DFT results

Experiment gives KNO3 (Pnma) a refractive index of 1.335 (at 589 nm, lower of two listed indices) and a size of the birefringence of 0.17 (orthorhombic nitre, at 589 nm). r2SCAN, of the electrons alone, at long wavelengths predicts that potassium nitrate phase II has a refraction index of 1.442 and an optical birefringence of 0.162.

r2SCAN, of the electrons alone, at long wavelengths predicts that bismuth tantalate (BiTaO4) (space group P-1, No. 2) has a refraction index of 2.361 and an optical birefringence of 0.108.

r2SCAN, of the electrons alone, at long wavelengths gives RbVB2O6 (space group Cc) a refraction index of 1.811 and an optical birefringence of 0.317.

r2SCAN, of the electrons alone, at long wavelengths gives BaHf2GeS6 (space group Pmc21) a refraction index of 2.554 and an optical birefringence of 0.447.

HSE06+D3, of the electrons alone, at long wavelengths gives LiCd2BrCl4 (space group R3m, No. 160) a refraction index of 1.783 and an optical birefringence of 0.129.

r2SCAN, of the electrons alone, at long wavelengths predicts that CsMoReO7 (space group R3, No. 146) has a refraction index of 1.674 and an optical birefringence of 0.027.

r2SCAN, of the electrons alone, at long wavelengths gives BeGeF4 (space group P2_1, No. 4) a refraction index of 1.537 and an optical birefringence of 0.073.

r2SCAN, of the electrons alone, at long wavelengths gives PbBi2O3(TeO3) (space group Cmc2_1, No. 36) a refraction index of 2.396 and an optical birefringence of 0.054.

r2SCAN, of the electrons alone, at long wavelengths predicts that KPH2 (space group Imm2) has a refraction index of 1.752 and an optical birefringence of 0.178.

r2SCAN, of the electrons alone, at long wavelengths predicts that BeAs2O6 (space group P-31m, No. 162) has a refraction index of 1.967 and an optical birefringence of 0.177.

PBEsol, of the electrons alone, at long wavelengths gives Zr2VO5(PO4) (space group Aem2, No. 39) a refraction index of 2.012 and an optical birefringence of 0.211.

r2SCAN, of the electrons alone, at long wavelengths predicts that TiVN3 (space group Cc) has a refraction index of 2.896 and an optical birefringence of 0.180.

r2SCAN, of the electrons alone, at long wavelengths predicts that ScTiTaO6 (space group P4_2nm, No. 102) has a refraction index of 2.348 and an optical birefringence of 0.131.

r2SCAN, of the electrons alone, at long wavelengths predicts that TlScS2 (space group P6_3/mmc, No. 194) has a refraction index of 2.811 and an optical birefringence of 0.144.

r2SCAN, of the electrons alone, at long wavelengths gives Li3Sb(BO3)2 (space group P2_1/c, No. 14) a refraction index of 1.927 and an optical birefringence of 0.080.

r2SCAN, of the electrons alone predicts that K2PtAs2 (space group Cmcm, No. 63) has a refraction index of 2.854.

r2SCAN, of the electrons alone, at long wavelengths predicts that Y2WO6 (space group P212121) has a refraction index of 2.070 and an optical birefringence of 0.002.

r2SCAN, of the electrons alone, at long wavelengths gives LaBiNb2O8 (space group C2) a refraction index of 2.297 and an optical birefringence of 0.153.

r2SCAN, of the electrons alone, at long wavelengths gives NdTiNbO6 (space group P2_1/c, No. 14) a refraction index of 2.315 and an optical birefringence of 0.167.

r2SCAN, of the electrons alone, at long wavelengths gives Ba3Te2O9 (space group P6_3/mmc, No. 194) a refraction index of 1.891 and an optical birefringence of 0.019.

r2SCAN, of the electrons alone, at long wavelengths predicts that Ge3SeS2 (space group Pnma, No. 62) has a refraction index of 3.147 and an optical birefringence of 0.177.

r2SCAN, of the electrons alone, at long wavelengths predicts that rhombohedral BiAlO3 has a refraction index of 2.330 and an optical birefringence of 0.062.

r2SCAN, of the electrons alone gives (SeOCl2)2(Cl2) (space group P-1) a refraction index of 1.763 and an optical birefringence of 0.296.

r2SCAN, of the electrons alone, at long wavelengths gives Cu2Al2Se3S (space group C2, No. 5) a refraction index of 2.591 and an optical birefringence of 0.036.

r2SCAN, of the electrons alone, at long wavelengths gives Sr3W2O9 (space group C2/c, No. 15) a refraction index of 2.075 and an optical birefringence of 0.120.

r2SCAN, of the electrons alone, at long wavelengths gives PbHfF6 (space group Cmme, No. 67) a refraction index of 1.685 and an optical birefringence of 0.019.

r2SCAN, of the electrons alone, at long wavelengths predicts that Rb6W2MoO12 (space group C2/m, No. 12) has a refraction index of 1.600 and an optical birefringence of 0.013.

r2SCAN, of the electrons alone, at long wavelengths predicts that La3Cu3P4 (space group I-43d, No. 220) has a refraction index of 4.017 and an optical birefringence of 0.000.

r2SCAN, of the electrons alone, at long wavelengths gives SrUON2 (space group Imma, No. 74) a refraction index of 2.925 and an optical birefringence of 0.727.

r2SCAN, of the electrons alone, at long wavelengths predicts that LaV3O9 (space group P21/m) has a refraction index of 2.073 and an optical birefringence of 0.164.

r2SCAN, of the electrons alone, at long wavelengths gives Na4Al3Ge3O12I (space group P-43n) a refraction index of 1.569 and an optical birefringence of 0.000.

r2SCAN, of the electrons alone, at long wavelengths gives CsV3O6(SeO3)(TeO3) (space group P6_3, No. 173) a refraction index of 2.100 and an optical birefringence of 0.227.